Simulation summary

r2SCAN+rVV10 with dielectric-dependent hybrid r2SCAN band edges run on P-4m2 AlInAs2(100) [zincblende (110)] on F-43m ZnSe(110) (remark: not checked against measurements) finished: valence offset (film less substrate) = 1.10 eV, conduction offset (film less substrate) = -0.05 eV
r2SCAN+rVV10 with HSE06 band edges run on orthorhombic MoO3 (100) deposited on trigonal SrMg2As2 (0001) finished: valence offset (film less substrate) = -2.64 eV, conduction offset (film less substrate) = -1.29 eV
r2SCAN+rVV10 with HSE06 band edges run on Pnma GdAlO3(100) on Immm CsS(101) (remark: 4f levels left out) finished: valence offset (film less substrate) = -1.37 eV, conduction offset (film less substrate) = 2.76 eV
r2SCAN+rVV10 with HSE06 band edges run on Cmcm SnSe(010) on I-4 BAsO4(100) finished: valence offset (film less substrate) = 6.37 eV, conduction offset (film less substrate) = 0.11 eV
r2SCAN+rVV10 with HSE06 band edges run on monoclinic Ga2S3 (010) deposited on cubic Si (100) finished: valence offset (film less substrate) = -0.622 eV, conduction offset (film less substrate) = 1.24 eV
r2SCAN+rVV10 with HSE06 band edges run on cubic Lu2Sn2O7 (110) deposited on tetragonal InGaP2 (100) [zincblende (110)] finished: valence offset (film less substrate) = -2.37 eV, conduction offset (film less substrate) = 0.30 eV
r2SCAN+rVV10 with HSE06 band edges run on cubic CsPbCl3 (100) deposited on trigonal CaMg2Sb2 (0001) finished: valence offset (film less substrate) = -1.21 eV, conduction offset (film less substrate) = -0.831 eV
r2SCAN+rVV10 with HSE06 band edges run on cubic AlP (110) deposited on cubic PbPo (110) finished: valence offset (film less substrate) = -0.954 eV, conduction offset (film less substrate) = 1.17 eV
r2SCAN+rVV10 with HSE06 band edges run on cubic NbRuSb (110) deposited on monoclinic As2Se3 (010) finished: valence offset (film less substrate) = 0.634 eV, conduction offset (film less substrate) = -0.337 eV
r2SCAN+rVV10 with HSE06 band edges run on monoclinic As2Te3 (100) deposited on monoclinic HfSe3 (001) finished: valence offset (film less substrate) = 0.73 eV, conduction offset (film less substrate) = 0.57 eV
r2SCAN+rVV10 with HSE06 band edges run on tetragonal HfO2 (001) deposited on cubic GaAs (100) finished: valence offset (film less substrate) = -4.62 eV, conduction offset (film less substrate) = 0.38 eV [measured: the interface of HfO2 with GaAs: valence band offset 2.85 eV (GaAs's edge is the higher, photoemission), conduction band offset 1.9 eV (in size)]
r2SCAN+rVV10 with HSE06 band edges run on trigonal La2O3 (0001) deposited on tetragonal Li2CN2 (213) finished: valence offset (film less substrate) = -0.798 eV, conduction offset (film less substrate) = -0.442 eV
r2SCAN+rVV10 with HSE06 band edges run on SiC (110) [F-43m] deposited on cubic MgO (100) finished: valence offset (film less substrate) = 2.19 eV, conduction offset (film less substrate) = -2.28 eV [measured: the interface of MgO with SiC (4H): valence band offset 3.65 eV (in size, 8 degree miscut substrate, photoemission), conduction band offset 0.92 eV (in size, 8 degree miscut substrate, photoemission)]
r2SCAN+rVV10 with HSE06 band edges run on trigonal Ho2O2Se (0001) deposited on rhombohedral AlF3 (10-11) (remark: 4f levels left out) finished: valence offset (film less substrate) = 5.79 eV, conduction offset (film less substrate) = -1.99 eV
hybrid DFT (HSE06) run on cubic BeTe (100) deposited on cubic CuBr (100), lattice match 2 (remark: not checked against measurements) finished: valence offset (film less substrate) = 0.16 eV, conduction offset (film less substrate) = 0.36 eV
r2SCAN+rVV10 with HSE06 band edges run on hexagonal InN (0001)A deposited on rhombohedral Bi2Se3 (0001) finished: valence offset (film less substrate) = -0.678 eV, conduction offset (film less substrate) = -0.215 eV